- HfCr3N2 (space group P4mm): GGA-PBEsol (remark: doubtful) volume of the conventional unit cell 64.65 Å³, number of formula units Z 1